C$_{12}$H$_{18}$N$_{4}$O$_{6}$ (space group P2$_{1}$/c) by r²SCAN+rVV10 -> hull distance 326 meV/atom, atomization energy per atom 4.53 eV atom⁻¹, ρ 1.45 g/cc
LaMgZn$_{2}$ (space group P6$_{3}$/mmc) by r2SCAN -> formation enthalpy -0.34 eV atom⁻¹
CaAgGa2Al (space group I-4m2) by r2SCAN -> ħω_p 5.40 eV, Fermi velocity v$_{F}$ (rms) 7.85 ×10⁵ m/s, ρλ 14.2 ×10⁻¹⁶ Ω m², lowest plasma frequency ω$_{p}$ 5.11 eV, Drude plasma energy (maximum over directions) 5.53 eV, product of resistivity and electron mean free path along the most favourable axis 14.1 ×10⁻¹⁶ Ω m²
CaVO3 (space group P-1) by r²SCAN+U shifted to the HSE06 gap -> theoretical energy difference ΔE (absorption onset minus band gap) 0.22 eV, threshold energy for direct absorption of 10 per micrometer 2.68 eV, direct-transition absorption coefficient α(589 nm) 2.4 per μm, η$_{max}$ of an ideal 0.5 μm thick solar cell (direct transitions only) 21.2 %
Cr$_{2}$OSBr$_{2}$ (space group Pmmn), under 1 GPa pressure by HSE06 -> magnetic moment per atom 1.00 μB per atom
NaTlMoBr$_{6}$ (space group P$\bar{3}$1c) by r²SCAN+U+rVV10 -> electron band mass 27.00 m₀
CaPdAsO$_{6}$ (space group P312) by r2SCAN -> D(E$_{F}$) 0.50 per eV per atom
SnHPO$_{3}$ (tin(II) phosphite) (space group P2$_{1}$/c) by r²SCAN+rVV10 -> ρ 3.90 g/cc, energy above the convex hull of competing phases 9 meV/atom, atomization energy per atom 4.65 eV atom⁻¹
LaPdZn$_{11}$ (space group C2/m) by r2SCAN -> nearest-neighbour bond length d(Pd–Zn) 2.53 angstrom, closest Zn–Zn contact distance 2.53 angstrom, nearest-neighbour bond length d(La–Zn) 3.22 angstrom
nickel monosilicide (001) (Pnma) grown on YAG (110) (Ia$\bar{3}$d) by r²SCAN+rVV10 -> minimum atom–atom distance between film and substrate 1.67 angstrom
Mg2Si5N8 (space group Cc) by HSE06 -> theoretical VBM–CBM gap 4.71 eV
Ti$_{2}$TeS$_{6}$ (space group C2/m) by r²SCAN+rVV10 -> electron band mass 0.82 m₀
Mg$_{6}$PdPt$_{5}$ (space group Cmmm) by r2SCAN -> small-sphere absorption in water over the 400–700 nm range 19 μm²/μm³, small-sphere absorption in water over the 700–1350 nm range 4.5 μm²/μm³
α-tin monoxide (space group P4/nmm), nearest-neighbor V$_\text{O}$–Na$_\text{Sn}$ pair by r2SCAN -> complex binding energy (positive if bound) for Na$_\text{Sn}$[-1] + V$_\text{O}$[+2] → (Na$_\text{Sn}$–V$_\text{O}$)[+1] 0.63 eV
NaCuSe (space group P6$_{3}$/mmc) by PET-OMAD-S (machine-learned potential) -> second-order elastic constant C$_{44}$ 13.21 GPa, VRH Poisson's ratio 0.277, longitudinal sound velocity v$_{l}$ (polycrystalline) 3.910 km s⁻¹, aggregate shear-wave velocity V$_{S}$ 2.171 km s⁻¹, Debye temperature derived from elastic moduli 266.3 K
NaInPb$_{2}$ (space group P4/mmm) by r2SCAN -> magnetic moment per atom 0.00 μB per atom
Ba$_{2}$BiGaO$_{6}$ (space group Fm$\bar{3}$m) by HSE06 -> theoretical VBM–CBM gap 0.31 eV
CsGeBiBr6 (space group P312) by HSE06 -> theoretical VBM–CBM gap 3.51 eV
SrCoSc2S6 (space group C2/m) by r2SCAN -> ρ 3.32 g/cc, energy above the convex hull of competing phases 189 meV/atom, atomization energy per atom 4.80 eV atom⁻¹
ZnTaO3F (space group P-1), S on F's site, in the growth that favours it most by r²SCAN with HSE06 band edges (remark: further charges may be stable) -> defect formation energy ΔH$_{D}$,q (q = +3, E$_{F}$ = E$_{V}$) -4.82 eV, defect formation energy ΔH$_{D}$,q (q = +2, E$_{F}$ = E$_{V}$) -2.03 eV, defect formation energy ΔH$_{D}$,q (q = 0, E$_{F}$ = E$_{V}$) 2.69 eV, defect formation energy ΔH$_{D}$,q (q = -1, E$_{F}$ = E$_{V}$) 5.40 eV
CoCu$_{5}$ (space group P2/m), lattice fixed to that of AlCu$_{5}$ by r2SCAN -> DOS near E$_{F}$ (about ±0.2 eV) 0.386 states/eV per atom, spin polarization ratio near the Fermi energy -27.26 %, G$_{VRH}$ 47.07 GPa, modulus of elasticity (Hill average) 126.2 GPa, maximum local spin moment 1.885 μ_B, VRH Poisson's ratio 0.341
Yb$_{5}$Ru$_{2}$O$_{12}$ (space group C2/m) by r2SCAN -> density of states effective mass for electrons 20 m₀, conduction-band effective DOS at room temperature 2.2e+21 cm^-3, separation between the lowest conduction band and the next one of the same spin 0.00 eV, separation between the spin-up and spin-down conduction band minima 0.32 eV, effective mass of holes 3.5 m₀, m$_{h}$* (DOS) 6.8 m₀
Y$_{4}$GeS$_{3}$ (space group R$\bar{3}$m), (01$\bar{1}$5) surface by r2SCAN -> E$_{surf}$ 0.90 J/m2
tetragonal platinum(II) sulfide, Br$_\text{S}$, at the chemical potential limit most favorable to the defect by r²SCAN with HSE06 band edges (remark: further charges may be stable) -> defect formation energy at mid-gap 2.00 eV
Rh$_{2}$PdGa$_{2}$ (space group P4/mbm) by r2SCAN -> width of the energy range where the principal components of Re ε differ in sign 0.00 eV, average interband dielectric loss factor ε″ over the 800–2500 nm band 44
AgBS$_{2}$ (space group I$\bar{4}$2d), T = 300 K by r2SCAN -> median phonon mean free path for heat conduction 7.3 nm, v$_{median}$ of heat-carrying phonons 2.0 km s⁻¹, median relaxation time of heat-carrying phonons 6.3 ps
La$_{2}$Rh$_{12}$Si$_{7}$ (space group P$\bar{6}$) by r2SCAN -> 3p orbital population per Si atom (occupied states) 2.6, DOS-weighted average of E − E$_{F}$ over occupied Si 3p states -4.08 eV
half-Heusler ZrPdSn by HSE12s (remark: without LO-TO splitting) -> highest optical phonon frequency at Γ 198 1/cm
kotulskite (palladium monotelluride) by r2SCAN -> compression modulus 105 GPa
triclinic rubidium niobate by r2SCAN -> elastic constant C$_{44}$ 19.6 GPa, elastic constant C$_{55}$ 24.5 GPa, elastic constant C$_{66}$ 23.8 GPa, elastic constant C$_{14}$ 2.1 GPa, elastic constant C$_{15}$ 2.3 GPa, elastic constant C$_{16}$ -6.8 GPa
RbSmSe$_{2}$ (10$\bar{1}$4) (R$\bar{3}$m)/silver aluminate (11$\bar{2}$0) (P6$_{3}$/mmc) by r²SCAN+rVV10 with HSE06 band edges (remark: 4f levels left out) -> ΔE$_{v}$ (film relative to the substrate) 1.01 eV, ΔE$_{c}$ (film relative to the substrate) 0.643 eV
La$_{3}$SbO$_{7}$ (space group Cmcm) by r2SCAN -> wavenumber of the most intense Raman band 336 1/cm, area % of the strongest Raman peak 24, scattering efficiency per unit path length and solid angle of the strongest Raman peak 160 ×10⁻⁹ per cm per sr, total Raman scattering efficiency 670 ×10⁻⁹ per cm per sr, average electronic contribution to the dielectric constant 4.18